DFT results

compound  space group  theory  remark  result
trigonal Sn2Re2S3Te5  P3m1  r2SCAN+rVV10  -  cell volume 299.9 Å³; number of formula units Z 1; volume per atom 25.00 Å³
cubic cobalt nickel silicide CoNiSi  F-43m  MACE-MPA-0 (machine-learned potential)  -  cell volume 156.8 Å³; number of atoms in the cell 12
monoclinic lanthanum silver gold silicide La2AgAuSi2  C2/m  HISS  -  cell volume 561.6 Å³; number of formula units Z 4
orthorhombic strontium hafnium lead oxide Sr2HfPbO6  Amm2  MACE-MPA-0 (machine-learned potential)  -  cell volume 301.0 Å³; number of formula units Z 2; volume per atom 15.05 Å³
orthorhombic Cu2CdGeSe2S2  Fmm2  MACE-MPA-0 (machine-learned potential)  -  cell volume 706.8 Å³; number of formula units Z 4
orthorhombic lanthanum copper oxide LaCuO3  Ama2  r²SCAN  -  cell volume 278.2 Å³; number of atoms in the cell 20; volume per atom 13.91 Å³
In2PAs  C2/m  GGA-PBEsol  -  cell volume (16 atoms) 431.6 Å³; volume per atom 26.97 Å³
tetragonal intermetallic Ir2PdGa3  P4/mmm  r²SCAN  -  cell volume (Z = 1) 84.69 Å³
tetragonal titanium nitride Ti3N5  I4/m  r²SCAN  -  cell volume 1020 Å³; number of atoms in the cell 96; volume per atom 10.63 Å³
orthorhombic intermetallic PdAu5Ni4  Cmmm  r²SCAN  -  cell volume (Z = 2) 290.3 Å³; volume per atom 14.51 Å³
orthorhombic magnesium tantalum nitride MgTa2N4  Cmcm  r²SCAN  -  cell volume (Z = 4) 310.8 Å³; volume per atom 11.10 Å³
trigonal niobium tin selenide NbSn3Se8  P3m1  rev-vdW-DF2  -  cell volume (12 atoms) 305.0 Å³
hexagonal palladium boride Pd2B  P6_3/mmc  r²SCAN  -  cell volume 74.75 Å³; number of formula units Z 2
orthorhombic GeSSe  Ima2  r2SCAN+D3(BJ)  -  cell volume 333.6 Å³; number of formula units Z 4; volume per atom 27.80 Å³
MgIrPdGa  F-43m  r²SCAN  -  cell volume 230.6 Å³; number of atoms in the cell 16
monoclinic C4H4N8  P2_1/c  r²SCAN  -  cell volume (32 atoms) 349.8 Å³
cubic bismuth ruthenium oxide Bi4Ru3O12  I-43d  r²SCAN  -  cell volume (76 atoms) 1205 Å³
orthorhombic rubidium aluminum selenide RbAlSe2  Ama2  GGA-PBEsol  -  cell volume (16 atoms) 555.8 Å³
rhombohedral intermetallic TaW  R-3m  PET-OMat-S (machine-learned potential)  -  cell volume (hexagonal axes, Z = 3) 105.5 Å³
rhombohedral WSSe  R3m  rev-vdW-DF2  -  cell volume (hexagonal axes, Z = 3) 174.7 Å³
B2 MgAu  Pm-3m  PET-MAD-S 1.6 (machine-learned potential)  -  cell volume (Z = 1) 35.24 Å³
orthorhombic intermetallic Cr2Ni  Fmmm  r2SCAN+rVV10  -  cell volume (12 atoms) 130.6 Å³
monoclinic C4H6Se4  P2_1/c  HSE06+D3(BJ)  -  cell volume (28 atoms) 347.3 Å³; volume per atom 12.40 Å³
monoclinic copper vanadium oxide CuVO4  C2/c  r2SCAN+U  -  cell volume (Z = 4) 357.8 Å³
orthorhombic intermetallic Ti2Pt3Ag  Pmmm  r²SCAN  -  cell volume 1221 Å³; number of formula units Z 13
monoclinic intermetallic LaY5Bi6  C2/m  r²SCAN  -  cell volume (24 atoms) 779.9 Å³
Cd2Ge2As3P  C2  r²SCAN  -  cell volume 392.2 Å³; number of formula units Z 2
monoclinic magnesium iron oxide MgFe2O3  C2/m  GGA-PBEsol  not the ground state  cell volume (12 atoms) 112.9 Å³; volume per atom 9.405 Å³
monoclinic lead selenide Pb3Se4  C2/m  PET-OMAD-S (machine-learned potential)  -  cell volume 414.0 Å³; number of formula units Z 2
monoclinic Ta3VC2Si2  Pm  SevenNet-l3i5 (machine-learned potential)  -  cell volume 107.0 Å³; number of atoms in the cell 8
K3Ag3P2  R-3m  r²SCAN  -  cell volume (hexagonal axes, Z = 3) 633.5 Å³
Cu3Pb  I4/mmm  PET-OMat-S (machine-learned potential)  -  cell volume (8 atoms) 125.3 Å³